First-principles data

r2SCAN predicts that Gd2OsGe [Amm2] has a unit-cell volume of 183.0 Å³ and a number of atoms in the cell of 8. r²SCAN+rVV10 gives Ca3P4 [Fdd2] a unit-cell volume (56 atoms) of 1236 Å³. HISS predicts that Pd9AuSn2 [P4/mmm] has a unit-cell volume of 189.3 Å³ and a number of formula units Z of 1. SevenNet-l3i5 (machine-learned potential) gives Pb4Sb2O [I4/mmm] a unit-cell volume (Z = 2) of 410.6 Å³. HSE06 gives YGa3N4 [Cm] a unit-cell volume of 207.5 Å³ and a number of atoms in the cell of 16. r2SCAN gives Sr3W2N6 [I4/mmm] a unit-cell volume of 326.7 Å³, a number of formula units Z of 2 and a volume per atom of 14.85 Å³. r²SCAN+D3(BJ)-ATM predicts that YGaO3 [R32] has a unit-cell volume (hexagonal axes, 30 atoms) of 358.9 Å³. r²SCAN-L gives rock-salt KBr [Fm-3m] a unit-cell volume of 282.8 Å³ and a number of formula units Z of 4. LDA predicts that CaAgO2 [C2/m] has a unit-cell volume of 202.0 Å³, a number of atoms in the cell of 16 and a volume per atom of 12.62 Å³. PET-OMAD-S (machine-learned potential) predicts that SrSi2 [P6/mmm] has a unit-cell volume of 66.27 Å³ and a number of atoms in the cell of 3. PET-MAD-S 1.6 (machine-learned potential) predicts that KYPt2As2 [Pmm2] has a unit-cell volume (Z = 1) of 131.7 Å³ and a volume per atom of 21.95 Å³. HISS gives Ca2Au3Si [R-3m] a unit-cell volume (hexagonal axes) of 364.0 Å³ and a number of formula units Z of 3. PBEsol gives Ca6Tl2O [Fm-3m] a unit-cell volume of 952.3 Å³ and a number of atoms in the cell of 36. MACE-MPA-0 (machine-learned potential) gives PbSnSe2 [R-3m] a unit-cell volume (hexagonal axes) of 347.5 Å³, a number of atoms in the cell of 12 and a volume per atom of 28.96 Å³. PBEsol gives LaH2F [P63mc] a unit-cell volume (8 atoms) of 96.96 Å³. r2SCAN gives GaAlPSb [Pmm2] a unit-cell volume of 97.99 Å³ and a number of atoms in the cell of 4. EAM (force field) predicts that Ti2MoNi [P4/mmm] has a unit-cell volume of 62.00 Å³ and a number of atoms in the cell of 4. r2SCAN predicts that CoAu3 [Pm-3m] (remark: not the ground state) has a unit-cell volume of 65.46 Å³, a number of atoms in the cell of 4 and a volume per atom of 16.36 Å³. HSE06 gives Cu2AgInP2O8 [C2/m] a unit-cell volume of 347.3 Å³ and a number of formula units Z of 2. PBE predicts that ordered Si0.5Ge0.5 [R-3m] has a unit-cell volume (hexagonal axes, 12 atoms) of 265.2 Å³. PBE predicts that Sn3Si5C4 [P3m1] has a unit-cell volume of 200.3 Å³, a number of formula units Z of 1 and a volume per atom of 16.69 Å³. PBEsol predicts that Ti4Fe2IrRh [P4/mmm] has a unit-cell volume (8 atoms) of 108.9 Å³. TM gives Mg3HgN2O [P4/mmm] a unit-cell volume of 82.34 Å³ and a number of formula units Z of 1. r2SCAN gives FePtP6 [C2/m] a unit-cell volume of 493.8 Å³, a number of formula units Z of 4 and a volume per atom of 15.43 Å³.